First-principles data

## Nb2CoAl4 (Cm), AFM, alternating (001) planes
HSEsol results
remark: doubtful: it includes the strain energy of another functional's geometry
total energy with respect to the ferromagnetically initialised solution: -0.53 meV per Co atom